{"formula": "F-43m ZnTe(110) on I-42d ZnSnSb2(110)", "xc": "r²SCAN+rVV10 with dielectric-dependent hybrid r²SCAN band edges", "remark": "not checked against measurements", "valence-band edge of ZnTe above that of ZnSnSb2 [eV]": -0.87, "conduction-band edge of ZnTe above that of ZnSnSb2 [eV]": 1.11}
{"formula": "chalcopyrite ZnGeP2", "sg": "#122", "case": "P self-interstitial", "xc": "r²SCAN with HSE06 band edges", "number of unpaired electrons in the +1 charge state": 0.00, "number of unpaired electrons in the 0 charge state": 1, "number of unpaired electrons in the -1 charge state": 0.00}
{"formula": "Bi(HSeO3)(SeO3)", "sg": "#9", "case": "O self-interstitial", "xc": "DD-RSH-CAM", "remark": "further charges may be stable", "(2−/0) defect level above the top of the valence band [eV]": 3.64, "(2−/0) defect level below the bottom of the conduction band [eV]": 2.54}
{"formula": "niobium molybdenum antimonide Nb4MoSb4", "sg": "#87", "xc": "DFT-r2SCAN", "average atomic basin volume of niobium from Bader analysis [Å^3]": 16.1, "average atomic basin volume of molybdenum from Bader analysis [Å^3]": 18.1, "average atomic basin volume of antimony from Bader analysis [Å^3]": 27.2}
{"formula": "ZrSe", "sg": "P4/nmm", "case": "on the lattice of ZrS", "xc": "DFT-HSE06", "calculated energy band gap [eV]": 0.00}
{"formula": "Sr3Fe2TeO9", "sg": "P-3c1", "xc": "DFT-HSE06", "calculated minimum direct band gap [eV]": 4.06, "bandgap calculated with spin–orbit coupling (SOC) [eV]": 4.05}
{"formula": "AlB2-type ZrB2", "sg": "#191", "case": "Ni at an interstitial site", "xc": "DFT-r2SCAN", "relaxation volume of one Ni interstitial [Å^3]": 19.0, "change in the cell's net magnetic moment due to a single nickel interstitial [Bohr magnetons]": 0.00}
{"formula": "ML MoTe2 contacted by Bi(0001)", "xc": "r²SCAN+rVV10", "unrelaxed work of separation W_sep [J/m^2]": 0.302, "interlayer distance [Å]": 3.433, "work function Φ of the contact [eV]": 4.219, "sheet-induced vacuum level shift [eV]": -0.195}
{"formula": "niobium vanadium silicide NbV2Si6", "sg": "#21", "xc": "DFT-r2SCAN", "shear modulus of elasticity [GPa]": 154, "Young modulus [GPa]": 362, "Poisson's ratio σ": 0.17, "mass per unit volume [g/cm^3]": 5.06, "bulk modulus (K) [GPa]": 184, "universal anisotropic index": 0.05}
{"formula": "bismuth magnesium aluminum oxide BiMg2AlO6", "sg": "#146", "xc": "r²SCAN shifted to the HSE06 gap", "n∞": 2.02, "clamped-ion dielectric permittivity ε(∞)": 4.09, "refractive index n (λ = 589 nm)": 2.11, "long-wavelength birefringence": 0.012, "birefringence (λ = 589 nm)": 0.003, "Abbe number Vd": 14}
{"formula": "lutetium copper sulfide LuCuS2", "sg": "#156", "xc": "DFT-r2SCAN", "E_f [eV per atom]": -1.56}
{"formula": "Mg2Zn3S4Te", "sg": "#160", "case": "(0001) biaxial strain, ε = +1.5%", "xc": "DFT-r2SCAN", "calculated energy band gap [eV]": 0.79}